Computed values

When RhSbAs (P21/c, No. 14) is calculated with r2SCAN, the unit-cell volume is 236.8 Å³ and the number of formula units Z is 4. When BiInPdNi3 (P-6m2, No. 187) is calculated with LDA, the unit cell volume (6 atoms) is 88.90 Å³ and the volume per atom is 14.82 Å³. When ZnCdSi2O6 (R3, No. 146) is calculated with PBEsol, the cell volume (hexagonal axes) is 294.3 Å³, the number of formula units Z is 3 and the volume per atom is 9.809 Å³. We ran SevenNet-l3i5 (machine-learned potential) on Zr2Hf2O (P-3m1, No. 164) and found that its volume of the unit cell is 89.45 Å³ and its number of formula units Z is 1. When MgAu2CoC (P4/mmm) is calculated with LDA (remark: doubtful), the unit cell volume (Z = 1) is 68.76 Å³. When ZnCd2Te3 (Imm2, No. 44) is calculated with PBEsol, the unit cell volume (Z = 2) is 383.2 Å³. We ran WC on CuO (P42/mmc) and found that its conventional cell volume (Z = 2) is 43.25 Å³. We ran PBEsol on MgBa2B2O6 (R-3m, No. 166) and found that its cell volume (hexagonal axes, Z = 3) is 406.2 Å³ and its volume per atom is 12.31 Å³. When Ba3As2P4N8O6 (P-1) is calculated with r2SCAN, the unit cell volume (Z = 1) is 315.6 Å³. We ran r2SCAN on SnInAlSrO6 (R3, No. 146) and found that its cell volume V (hexagonal axes, Z = 3) is 365.4 Å³. We ran PET-OMat-S (machine-learned potential) on Fe (Fm-3m) and found that its unit cell volume (4 atoms) is 41.31 Å³ and its volume per atom is 10.33 Å³. We ran r2SCAN0 on OsO4 (C2/c, No. 15) and found that its cell volume V is 324.8 Å³, its number of formula units Z is 4 and its volume per atom is 16.24 Å³. We ran PBE on D022-Ga3Ti (I4/mmm, No. 139) and found that its unit cell volume (8 atoms) is 128.4 Å³ and its volume per atom is 16.05 Å³. We ran PET-OMAD-S (machine-learned potential) on InAl3PAsSb2 (Amm2, No. 38) and found that its unit cell volume (16 atoms) is 422.5 Å³. We ran vdW-DF-cx on Li2SrBi3TcO13 (P-3) and found that its conventional cell volume (Z = 2) is 600.0 Å³. When thiogallate-type Al2CdSe4 is calculated with PBE, the volume of the conventional unit cell is 374.5 Å³ and the number of formula units Z is 2. We ran PBEsol on Ce3Ga (Pm-3m) and found that its unit cell volume is 92.76 Å³ and its number of atoms in the cell is 4. We ran RPBE on AlN (F-43m) and found that its unit cell volume (Z = 4) is 86.96 Å³. We ran r2SCAN on Pr4O5Te (P-3m1) and found that its unit cell volume (10 atoms) is 187.2 Å³ and its volume per atom is 18.72 Å³. When Au4W (I4/m, No. 87) is calculated with PBEsol, the unit cell volume is 166.0 Å³ and the number of formula units Z is 2. We ran PET-OMAD-S (machine-learned potential) on Cd2Cs2Cl3I3 (P-4m2, No. 115) and found that its unit-cell volume is 347.9 Å³ and its number of atoms in the cell is 10. When IrLiSi2O6 (R3, No. 146) is calculated with vdW-DF3-opt1, the cell volume (hexagonal axes, 30 atoms) is 258.6 Å³ and the volume per atom is 8.619 Å³. When PdCsF3 (Pm-3m, No. 221) is calculated with HSE06, the unit cell volume is 84.90 Å³ and the number of formula units Z is 1. When Al2Ta3 (P4/mbm, No. 127) is calculated with MACE-MPA-0 (machine-learned potential), the cell volume is 169.7 Å³ and the number of formula units Z is 2.